Computed values

Cs<sub>3</sub>Ag<sub>3</sub>As<sub>2</sub> (No. 166) by r2SCAN+rVV10 => Cs 5p orbital occupancy per atom 6.0, occupied Cs 5p band centre relative to the VBM -9.13 eV, Ag 4d orbital occupancy per atom 9.9, occupied Ag 4d band centre relative to the VBM -3.78 eV, As 4s orbital occupancy per atom 1.8, occupied As 4s band centre relative to the VBM -9.67 eV
Cu<sub>3</sub>Au<sub>2</sub>Si (No. 8) by r²SCAN => Cu 3d orbital occupancy per atom 9.8, mean energy of the filled copper 3d states measured from the Fermi level -3.08 eV, Au 5d orbital occupancy per atom 9.7, mean energy of the filled gold 5d states measured from the Fermi level -5.45 eV, Si 3p orbital occupancy per atom 3.3, mean energy of the filled silicon 3p states measured from the Fermi level -4.64 eV
PbBiO(PO<sub>4</sub>) (No. 2) by r²SCAN => Pb 6s orbital occupancy per atom 1.9, occupied Pb 6s band centre relative to the VBM -4.85 eV, Pb 6p orbital occupancy per atom 0.8, occupied Pb 6p band centre relative to the VBM -3.19 eV, Bi 6s orbital occupancy per atom 1.7, occupied Bi 6s band centre relative to the VBM -8.00 eV
MgZnGe (No. 62) by r²SCAN => Zn 3d orbital occupancy per atom 10, mean energy of the filled zinc 3d states measured from the Fermi level -8.12 eV, Ge 4s orbital occupancy per atom 1.7, mean energy of the filled germanium 4s states measured from the Fermi level -9.14 eV, Ge 4p orbital occupancy per atom 4.3, mean energy of the filled germanium 4p states measured from the Fermi level -3.27 eV
Ca<sub>2</sub>RuZnN (No. 123) by r²SCAN => Ru 4d orbital occupancy per atom 7.3, mean energy of the filled ruthenium 4d states measured from the Fermi level -2.03 eV, Zn 3d orbital occupancy per atom 10, mean energy of the filled zinc 3d states measured from the Fermi level -7.27 eV, N 2p orbital occupancy per atom 4.3, mean energy of the filled nitrogen 2p states measured from the Fermi level -4.48 eV
C10H8O4N6 (P-1) by r2SCAN+rVV10 => N 2p orbital occupancy per atom 2.9, occupied N 2p band centre relative to the VBM -5.77 eV
C<sub>20</sub>H<sub>40</sub>CuN<sub>6</sub>O<sub>6</sub> (No. 2) by r2SCAN+rVV10 => C 2p orbital occupancy per atom 2.9, occupied C 2p band centre relative to the VBM -5.73 eV, O 2p orbital occupancy per atom 4.5, occupied O 2p band centre relative to the VBM -4.08 eV
K<sub>3</sub>Fe<sub>2</sub>(PO<sub>4</sub>)<sub>3</sub> (No. 15) by r2SCAN+U => O 2p orbital occupancy per atom 5.1, occupied O 2p band centre relative to the VBM -2.74 eV